Calculated properties

| Crystal | Functional | Remark | Absolute Seebeck coefficient at 300 K [μV K⁻¹] |
|---|---|---|---|
| a-Ni52Hf35Al13 | r2SCAN meta-GGA | a learned potential made the glass; some cells are partly ordered; not converged | 3.3 |